Rh2Cu3 (R-3m), +1% biaxial strain in the (0001) plane by DFT (PBEsol) => frequency of the lowest Γ-point optical mode (negative values denote imaginary frequencies) 73.73 cm^-1
ZrGeF6 (Cmme) by r2SCAN+rVV10 => main component V_zz of the EFG tensor at Zr 4.18 ×10²¹ V/m², asymmetry parameter η of the Zr EFG tensor 0.25, magnitude of C_Q(Zr) 17.8 MHz, highest nuclear quadrupole resonance frequency of zirconium 5.27 MHz, main component V_zz of the EFG tensor at Ge -5.51 ×10²¹ V/m², asymmetry parameter η of the Ge EFG tensor 0.21
Zr3Ni2Ga4 (C2/m) by r2SCAN meta-GGA => plasma frequency ω_p 2.60 eV, root mean square (RMS) electron velocity on the Fermi surface 2.93 ×10⁵ m/s, product of resistivity and mean free path 23.4 ×10⁻¹⁶ Ω m², minimum unscreened plasma frequency 1.97 eV, ω_p,max 2.93 eV, product of bulk resistivity and mean free path (ρ_0λ) along the optimal axis 18.2 ×10⁻¹⁶ Ω m²
orthorhombic SrSnO₃(010)/cubic ZnSe(100), fit 2 by r2SCAN+rVV10 => work of separation 1.21 J/m2, closest atomic contact across the interface 1.92 Å, interface dipole potential step ΔV 0.244 eV
AlSc2In (Cmcm) by PET-OMAD-S (machine-learned potential) (remark: doubtful: it relaxed to a cell whose proportions differ from the given one's by over 8%) => shear modulus (VRH average) 28.91 GPa, modulus of elasticity (Hill average) 76.58 GPa, Poisson's ratio (Voigt–Reuss–Hill average) 0.325, polycrystalline longitudinal elastic wave velocity v_l 4.838 km/s, isotropic aggregate V_S 2.466 km/s, Θ_D (elastic) 301.9 K
Sr₆TaO₈ (strontium tantalum oxide) (Fm3̄m) by SevenNet-l3i5 (machine-learned potential) => polycrystalline longitudinal elastic wave velocity v_l 4.933 km/s, isotropic aggregate V_S 2.749 km/s, Θ_D (elastic) 347.5 K
HfTa₂O₇ (hafnium tantalum oxide) (Cm) by r2SCAN+rVV10 => E_form -3.29 eV/atom
CdP₂ (cadmium phosphide) (I4₁22) by r2SCAN meta-GGA => P–P nearest-neighbor distance 2.21 Å, nearest-neighbour bond length d(Cd–P) 2.63 Å